PbNi2TeO6 [Cmcm] by r²SCAN+rVV10 -> unit cell volume (40 atoms) 551.2 Å³
Pt5Li4 [I4/mmm] by GAM -> conventional cell volume 279.2 Å³, number of formula units Z 2
vanadium(III) chloride [R-3] by SCAN -> unit cell volume (hexagonal axes) 576.2 Å³, number of atoms in the cell 24
Sr2AgO2Cl [R-3m] by PET-MAD-S 1.6 (machine-learned potential) -> volume of the conventional unit cell (hexagonal axes) 399.9 Å³, number of formula units Z 3
BAl3N2P2 [P3m1] by PET-MAD-S 1.6 (machine-learned potential) -> unit cell volume (Z = 1) 113.8 Å³
chalcopyrite CuInSe2 [I-42d] by DFT (r2SCAN) -> unit cell volume 393.1 Å³, number of formula units Z 4, volume per atom 24.57 Å³
PtGa [P2_13] by DFT-PBEsol -> unit cell volume 117.8 Å³, number of atoms in the cell 8
Ti3ZnAlIn [I4/mmm] by HSE12s -> volume of the unit cell (Z = 4) 403.7 Å³
PbLa2TiO6 [R-3] by DFT-PBE -> volume of the conventional unit cell (hexagonal axes) 461.7 Å³, number of atoms in the cell 30
HfZrIrCo [F-43m] by DFT (r2SCAN) (remark: not the ground state) -> conventional cell volume (16 atoms) 273.4 Å³
zinc silicon phosphide [P-4m2] by DFT (r2SCAN) -> cell volume 75.40 Å³, number of formula units Z 1
RbNa5As2 [P3m1] by DFT (r2SCAN) -> unit cell volume 227.7 Å³, number of formula units Z 1
Ti2NbO6 [P4_2/mnm] by DFT (r2SCAN) -> unit cell volume (18 atoms) 196.6 Å³
Li2Nb2Se3Te [P3m1] by DFT-PBEsol -> volume of the unit cell 149.7 Å³, number of formula units Z 1, volume per atom 18.71 Å³
ScGaF6 [R-3] by PET-MAD-S 1.6 (machine-learned potential) -> unit cell volume (hexagonal axes) 319.8 Å³, number of formula units Z 3
HfCrN [P4/nmm] by DFT-PBEsol -> cell volume (Z = 2) 69.69 Å³
SnGeS2Se2 [C2] by MACE-MPA-0 (machine-learned potential) -> unit cell volume (12 atoms) 348.3 Å³, volume per atom 29.02 Å³
WTi3C4 [I4/mmm] by DFT (LDA) -> cell volume 156.1 Å³, number of formula units Z 2
CaMg2Zn3 [P4/mmm] by PET-OMAD-S (machine-learned potential) -> volume of the conventional unit cell (6 atoms) 115.0 Å³
BeGeAs2 [I-42d] by optB86b-vdW -> cell volume V 318.4 Å³, number of formula units Z 4, volume per atom 19.90 Å³
Li4Mg3GeAs2 [P3m1] by DFT (r2SCAN) -> volume of the unit cell 365.8 Å³, number of formula units Z 2, volume per atom 18.29 Å³
Ba3HgIn [Pmc2_1] by r²SCAN+rVV10 -> unit cell volume 419.3 Å³, number of atoms in the cell 10, volume per atom 41.93 Å³
wurtzite aluminum phosphide by DFT-PBE -> volume of the unit cell 83.44 Å³, number of formula units Z 2, volume per atom 20.86 Å³
Ce2NpZrN6 [P2_1/c] by DFT (r2SCAN) -> cell volume V (20 atoms) 277.2 Å³
Li6CaBr8 [Fm-3m] by DFT (r2SCAN) -> conventional cell volume 1384 Å³, number of atoms in the cell 60
NaMgBi [P4/nmm] by PBEsol+D3(BJ)-ATM -> cell volume 161.4 Å³, number of atoms in the cell 6, volume per atom 26.90 Å³
ZrWSn2S8 [C2/m] by DFT-PBEsol -> unit cell volume 543.4 Å³, number of formula units Z 2
Cs3CoO4 [C2/m] by r²SCAN+U -> unit cell volume (Z = 4) 769.0 Å³
Y2NiZnO6 [R-3] by DFT-PBEsol -> cell volume (hexagonal axes, Z = 3) 317.8 Å³
Sc2FeZn4Ge2 [I4/mmm] by HISS (remark: doubtful) -> unit cell volume 311.5 Å³, number of formula units Z 2
RhBe2Al [Fm-3m] by DFT (r2SCAN) -> cell volume (16 atoms) 173.9 Å³
Ge4Si [I4/mmm] by DFT (LDA) -> unit cell volume (10 atoms) 178.7 Å³